According to r2SCAN+U, K2FeF5 (C2/m, monoclinic) has an average QTAIM charge of K of 0.90 e, an average QTAIM charge of Fe of 2.12 e and an average QTAIM charge of F of -0.78 e.
According to DFT-HSE06, KFeMo2O8 (C2/c, monoclinic) has a calculated direct gap E_g^dir of 3.91 eV.
At the DFT-r2SCAN level, YAu2Zn2Ga2 (R-3m, rhombohedral) shows an unscreened Drude plasma energy of 5.61 eV, a minimum Drude plasma frequency over polarization directions of 4.63 eV, a lowest plasmon energy of 12.96 eV, a −ε′/ε″ (633 nm) of 0.32, a percentage of solar radiation absorbed by an opaque slab of 37 % and a daylight transmission at 10 nm thickness of 32 %.
At the DFT-r2SCAN level, Sr2ZnRhO6 (P2_1/c, monoclinic) (at 300 K) shows a volumetric heat capacity at constant volume of 2.80 MJ/(m³ K).
According to DFT-r2SCAN, Y8Ge5Te (I-4, tetragonal) has a mean Bader atomic volume of yttrium of 17.4 Å^3, a mean Bader atomic volume of germanium of 35.2 Å^3 and a mean Bader atomic volume of tellurium of 38.2 Å^3.
According to DFT-r2SCAN, Nb14WIn (P4/mmm) has an unscreened Drude plasma energy of 5.11 eV, a lowest plasmon energy of 20.90 eV, a −ε′/ε″ (633 nm) of 0.48, a percentage of solar radiation absorbed by an opaque slab of 32 %, a daylight transmission at 10 nm thickness of 21 % and a width of the energy range where the principal components of Re ε differ in sign of 0.00 eV.
At the DFT-r2SCAN level, LaRh6GeSb3 (P-6m2, hexagonal) shows a DOS(E_F) of 0.55 per eV per atom.
According to r2SCAN shifted to the HSE06 gap with spin–orbit coupling, Na2LiI3 (Immm, orthorhombic) has a lowest photon energy with direct absorption coefficient α_dir ≥ 1 μm⁻¹ of 4.59 eV, a calculated blueshift of the absorption onset from the bandgap of 0.05 eV, a lowest photon energy with direct absorption coefficient α_dir ≥ 10 μm⁻¹ of 5.60 eV, an α_dir(589 nm) of 0.00 per μm and a maximum theoretical PV efficiency for a 0.5-micrometer-thick absorber (direct absorption only) of 0.0 %.